First-principles data

Fm-3m CaF2(110) on Cc Ga2Se3(010) was studied in r2SCAN+rVV10 with HSE06 band edges, where its valence-band edge of CaF2 above that of Ga2Se3 equals -4.85 eV and its conduction-band edge of CaF2 above that of Ga2Se3 equals 2.58 eV.

Within r2SCAN+rVV10, Cd3Al2Sn3As8 in I-43m is found to have a magnetic moment of 0.00 Bohr magnetons per atom.

Within r2SCAN+rVV10, BaCaZnBi2 in Cmc21 (600 K) is found to have a cubic force at classical thermal amplitudes (% of harmonic) of 30, a Γ_4ph as a percentage of Γ_total for heat-carrying phonons of 16 and a percent of lattice heat conduction due to interband phonon tunneling of 15.

NbRhGe in P-6m2 was studied in r2SCAN, where its maximum ρλ over the transport axes equals 44.1 ×10⁻¹⁶ Ω m².

A neutral Ag vacancy in AgHg2AlS4 in I-42m (Ag-rich) was studied in r2SCAN, where its formation energy E_f equals 1.12 eV.

Within r2SCAN, Hf2Co3Zn in P-3m1 is found to have a calculated density of 11.78 g/cm³, a ⟨dNN⟩ of 2.566 Å, a unit-cell parameter a of 4.302 Å, a lattice parameter c of 10.54 Å and an average Hf-site bond length (first coordination sphere) of 2.784 Å.

Within r2SCAN, Na2LiB5P2O14 in P21/m is found to have a band-gap shift per unit pressure of 29.8 meV/GPa, a theoretical band-gap deformation potential dE_g/d ln V of -1.65 eV, a theoretical dE_g^dir/d ln V of -1.65 eV and an incompressibility K of 55.4 GPa.

Within PBEsol, Y3SbBi2 in P-3m1 is found to have a ΔEf of -1.05 eV per atom.

Within HSE06 with spin–orbit coupling, SrIrP in P213 is found to have an undoped Seebeck coefficient at 300 K of 4 uV/K, an undoped Seebeck coefficient at 600 K of 8 uV/K and an undoped Seebeck coefficient at 900 K of 11 uV/K.

Within r2SCAN, Sr2LaNi9 in R-3m is found to have a strontium site moment of -0.04 μ_B and a lanthanum site moment of -0.08 μ_B.

Cu2In2O2SSe in P4mm was studied in r2SCAN+D3(BJ), where its electronic density of states near the Fermi level (within about 0.2 eV) equals 0.186 states/eV per atom.

Ba3Zr2S7 in P42/mnm (300 K) was studied in r2SCAN+rVV10, where its cubic force at classical thermal amplitudes (% of harmonic) equals 18, its Γ_4ph as a percentage of Γ_total for heat-carrying phonons equals 13 and its percent of lattice heat conduction due to interband phonon tunneling equals 45.

AlMo2N5 in P-1 was studied in r2SCAN, where its calculated density equals 4.80 g/cm³, its energy relative to the most stable decomposition products equals 129 meV/atom, its cohesive energy per atom equals 5.46 eV per atom and its electronic DOS g(EF) equals 0.05 per eV per atom.

Ir3PtAl4 in P2/m was studied in HSE06, where its electronic density of states near the Fermi level (within about 0.2 eV) equals 0.255 states/eV per atom.

Within r2SCAN, Na3MnV3S8 in R-3m is found to have a magnetization of 0.37 T.

Within r2SCAN+U, the TlFeO3(120) surface in Pnma is found to have a γ_surf of 1.09 J/m2.